Computed values

| crystal | symmetry | functional | result |
|---|---|---|---|
| tetragonal Pr6Fe13Ag | No. 140 | r2SCAN | E_hull 37 meV per atom; electronic density of states at the Fermi level N(E_F) 0.84 per eV per atom; bare electronic specific heat coefficient γ 39.6 mJ/(mol K²); mass per unit volume 7.25 g/cc; M_tot (excl. 4f) 0.00 μB per formula unit |
| rhombohedral BiSn2S4 | No. 166 | r2SCAN+rVV10 | E_hull 112 meV per atom; cohesive energy 3.50 eV per atom; electronic density of states at the Fermi level N(E_F) 0.60 per eV per atom; bare electronic specific heat coefficient γ 9.87 mJ/(mol K²); mass per unit volume 5.54 g/cc; ΔE_f with SOC -0.344 eV per atom |
| cubic MgIrPdIn | No. 216 | r2SCAN | E_hull 17 meV per atom; cohesive energy 4.34 eV per atom; electronic density of states at the Fermi level N(E_F) 0.38 per eV per atom; bare electronic specific heat coefficient γ 3.64 mJ/(mol K²); mass per unit volume 11.27 g/cc; ΔE_f with SOC -0.491 eV per atom |
| orthorhombic Sc3Mn2RhSi3 | No. 38 | r2SCAN | E_hull 3 meV per atom; cohesive energy 5.06 eV per atom; electronic density of states at the Fermi level N(E_F) 0.45 per eV per atom; bare electronic specific heat coefficient γ 9.54 mJ/(mol K²); mass per unit volume 4.88 g/cc |
| tetragonal Ti2Fe2CoPtAl2 | No. 115 | r2SCAN | E_hull 9 meV per atom; cohesive energy 5.14 eV per atom; electronic density of states at the Fermi level N(E_F) 0.33 per eV per atom; bare electronic specific heat coefficient γ 6.32 mJ/(mol K²); mass per unit volume 8.21 g/cc; ΔE_f with SOC -0.600 eV per atom |
| monoclinic KCuSnTe3 | No. 11 | r2SCAN+rVV10 | E_hull 36 meV per atom; cohesive energy 3.14 eV per atom; electronic density of states at the Fermi level N(E_F) 0.10 per eV per atom; bare electronic specific heat coefficient γ 1.44 mJ/(mol K²); mass per unit volume 5.28 g/cc; ΔE_f with SOC -0.463 eV per atom |
| TaCoRhIr | Pmmm | r2SCAN | E_hull 3 meV per atom; cohesive energy 6.82 eV per atom; electronic density of states at the Fermi level N(E_F) 0.45 per eV per atom; bare electronic specific heat coefficient γ 4.24 mJ/(mol K²); mass per unit volume 15.89 g/cc; ΔE_f with SOC -0.509 eV per atom |
| Mo3Mn3Si2 | R32 | r2SCAN | E_hull 140 meV per atom; cohesive energy 4.65 eV per atom; electronic density of states at the Fermi level N(E_F) 0.56 per eV per atom; bare electronic specific heat coefficient γ 10.48 mJ/(mol K²); mass per unit volume 7.85 g/cc |
| TiNbSi2P2 | P4mm | r2SCAN | E_hull 84 meV per atom; cohesive energy 5.26 eV per atom; electronic density of states at the Fermi level N(E_F) 0.27 per eV per atom; bare electronic specific heat coefficient γ 3.84 mJ/(mol K²); mass per unit volume 4.79 g/cc |
| hexagonal LaPt2Zn3 | No. 191 | r2SCAN | E_hull 29 meV per atom; cohesive energy 4.06 eV per atom; electronic density of states at the Fermi level N(E_F) 0.42 per eV per atom; bare electronic specific heat coefficient γ 5.88 mJ/(mol K²); mass per unit volume 11.07 g/cc; ΔE_f with SOC -0.757 eV per atom |
| cubic Hf2MoPt | No. 225 | r2SCAN | E_hull 16 meV per atom; cohesive energy 6.68 eV per atom; electronic density of states at the Fermi level N(E_F) 0.33 per eV per atom; bare electronic specific heat coefficient γ 3.12 mJ/(mol K²); mass per unit volume 15.11 g/cc; ΔE_f with SOC -0.678 eV per atom |
| orthorhombic Ba2Au3Si | No. 25 | r2SCAN | E_hull 46 meV per atom; cohesive energy 3.89 eV per atom; electronic density of states at the Fermi level N(E_F) 0.51 per eV per atom; bare electronic specific heat coefficient γ 7.26 mJ/(mol K²); mass per unit volume 8.87 g/cc; ΔE_f with SOC -0.722 eV per atom |
| MnAg3Zn12 | P4/mmm | r2SCAN | E_hull 33 meV per atom; cohesive energy 1.87 eV per atom; electronic density of states at the Fermi level N(E_F) 0.27 per eV per atom; bare electronic specific heat coefficient γ 10.1 mJ/(mol K²); mass per unit volume 8.29 g/cc |
| orthorhombic MgRuIn2 | No. 63 | r2SCAN | E_hull 81 meV per atom; cohesive energy 3.32 eV per atom; electronic density of states at the Fermi level N(E_F) 0.25 per eV per atom; bare electronic specific heat coefficient γ 2.36 mJ/(mol K²); mass per unit volume 7.52 g/cc |
| orthorhombic MgSn | No. 59 | r2SCAN | E_hull 125 meV per atom; cohesive energy 2.56 eV per atom; electronic density of states at the Fermi level N(E_F) 0.31 per eV per atom; bare electronic specific heat coefficient γ 1.48 mJ/(mol K²); mass per unit volume 4.91 g/cc; ΔE_f with SOC -0.070 eV per atom |
| monoclinic MgAu5 | No. 12 | r2SCAN | E_hull 21 meV per atom; cohesive energy 3.39 eV per atom; electronic density of states at the Fermi level N(E_F) 0.28 per eV per atom; bare electronic specific heat coefficient γ 3.90 mJ/(mol K²); mass per unit volume 16.03 g/cc; ΔE_f with SOC -0.262 eV per atom |
| trigonal Sc2Zr3N4 | No. 164 | r2SCAN | E_hull 36 meV per atom; cohesive energy 6.77 eV per atom; electronic density of states at the Fermi level N(E_F) 0.22 per eV per atom; bare electronic specific heat coefficient γ 4.68 mJ/(mol K²); mass per unit volume 5.89 g/cc |
| W2Si | I4/mcm | r2SCAN | E_hull 21 meV per atom; cohesive energy 7.00 eV per atom; electronic density of states at the Fermi level N(E_F) 0.54 per eV per atom; bare electronic specific heat coefficient γ 3.81 mJ/(mol K²); mass per unit volume 15.2 g/cc; ΔE_f with SOC -0.117 eV per atom |
| tetragonal TiCo6Al | No. 123 | r2SCAN | E_hull 142 meV per atom; cohesive energy 4.74 eV per atom; electronic density of states at the Fermi level N(E_F) 0.47 per eV per atom; bare electronic specific heat coefficient γ 8.88 mJ/(mol K²); mass per unit volume 7.73 g/cc |
| CaNiAl4 | Cmcm | r2SCAN | E_hull 25 meV per atom; cohesive energy 3.95 eV per atom; electronic density of states at the Fermi level N(E_F) 0.30 per eV per atom; bare electronic specific heat coefficient γ 4.20 mJ/(mol K²); mass per unit volume 3.28 g/cc |
| rhombohedral La3Pd7B2 | No. 166 | r2SCAN | E_hull 121 meV per atom; cohesive energy 5.08 eV per atom; electronic density of states at the Fermi level N(E_F) 0.57 per eV per atom; bare electronic specific heat coefficient γ 16.2 mJ/(mol K²); mass per unit volume 9.44 g/cc |
| tetragonal Sr2RhGa7 | No. 115 | r2SCAN | E_hull 60 meV per atom; cohesive energy 3.40 eV per atom; electronic density of states at the Fermi level N(E_F) 0.45 per eV per atom; bare electronic specific heat coefficient γ 10.6 mJ/(mol K²); mass per unit volume 6.29 g/cc |
| tetragonal PrMo2Si2C | No. 123 | r2SCAN | E_hull 0.0 meV per atom; electronic density of states at the Fermi level N(E_F) 0.46 per eV per atom; bare electronic specific heat coefficient γ 6.48 mJ/(mol K²); mass per unit volume 6.86 g/cc |
| cubic NbFe2 | No. 227 | r2SCAN | E_hull 8 meV per atom; cohesive energy 5.27 eV per atom; electronic density of states at the Fermi level N(E_F) 1.07 per eV per atom; bare electronic specific heat coefficient γ 7.59 mJ/(mol K²); mass per unit volume 8.29 g/cc |